Calculations on KMn2SbSe (C2/m) with r2SCAN+rVV10 yield a unit cell volume of 526.8 Å³ and a number of formula units Z of 4.

With GGA-PBEsol, we obtain for ordered Sc0.2Ga0.8N (I4/m) a volume of the conventional unit cell of 196.2 Å³ and a number of atoms in the cell of 20.

With GGA-PBEsol, we obtain for Mg4SeSTe2 (Aem2) a cell volume V of 910.3 Å³, a number of atoms in the cell of 32 and a volume per atom of 28.45 Å³.

Calculations on CaZn (Pm-3m) with HSE06 hybrid DFT yield a volume of the conventional unit cell (Z = 1) of 50.87 Å³.

Calculations on V2Mo (Fd-3m) with MACE-MPA-0 (machine-learned potential) yield a volume of the conventional unit cell of 340.7 Å³, a number of atoms in the cell of 24 and a volume per atom of 14.20 Å³.

Calculations on V8In7FeO28 (C2) with r2SCAN+U yield a conventional cell volume (Z = 2) of 1162 Å³.

Calculations on MoWS3Se (C2/m) with r2SCAN+D3(BJ) yield a unit-cell volume (24 atoms) of 446.8 Å³ and a volume per atom of 18.62 Å³.

With r2SCAN meta-GGA, we obtain for PtV2 (Fmmm) a unit cell volume of 167.4 Å³ and a number of atoms in the cell of 12.